Simulation summary

V2PdPt9 (No. 123) by r²SCAN → shear modulus of elasticity 97.2 GPa, tensile modulus 258 GPa, Poisson coefficient 0.33, theoretical density 18.3 g/cm3, bulk modulus (K) 251 GPa, AU 0.23
La3Cu2In3 (No. 189) by r²SCAN → La-5d N(EF) per eV per La atom 0.79, La-4f N(EF) per eV per La atom 0.077, Cu-3d N(EF) per eV per Cu atom 0.077, In-5s N(EF) per eV per In atom 0.026, In-5p N(EF) per eV per In atom 0.43
Nb12InSn3(102) slab (No. 47) by GGA-PBEsol → surface formation energy 2.24 J m-2
Mg6In5Bi (Immm) by r²SCAN → electric field gradient (EFG) Vzz at bismuth nuclei -23.5 ×10²¹ V/m², EFG asymmetry parameter η at the Bi site 0.24, size of the Bi NMR quadrupolar coupling CQ 240 MHz, highest NQR transition frequency for Bi 39.8 MHz